First-principles data

cubic PtSn$_2$(110)/orthorhombic BaSiN$_2$(010) interface | r2SCAN+rVV10 | shortest interatomic distance across the interface 3.37 Å | interface dipole 2.54 eV
monoclinic TiO(001)/hexagonal GaN(11$\bar{2}$0) interface | r2SCAN+rVV10 | shortest interatomic distance across the interface 1.90 Å | interface dipole -1.05 eV
cubic RuAl(110)/cubic PbSe(100) interface | r2SCAN+rVV10 | shortest interatomic distance across the interface 2.48 Å
orthorhombic Hf$_3$AlN(021)/B1 MgO(100) interface | r2SCAN+rVV10 | shortest interatomic distance across the interface 2.22 Å | interface dipole 2.53 eV
cubic TaC(100)/tetragonal SnO$_2$(100) interface | r2SCAN+rVV10 | shortest interatomic distance across the interface 2.08 Å | interface dipole -2.20 eV
P-3m1 CaZn2P2(10-11) on Cmm2 V2MoO8(010) | r2SCAN+rVV10 | shortest interatomic distance across the interface 1.99 Å
rhombohedral SrSn$_2$As$_2$(0001)/tetragonal MgF$_2$(100) interface | r2SCAN+rVV10 | shortest interatomic distance across the interface 3.03 Å | interface dipole -0.13 eV
trigonal GeO$_2$(10$\bar{1}$1)/α-GaF$_3$(10$\bar{1}$4) interface | r2SCAN+rVV10 | shortest interatomic distance across the interface 1.73 Å | interface dipole -1.68 eV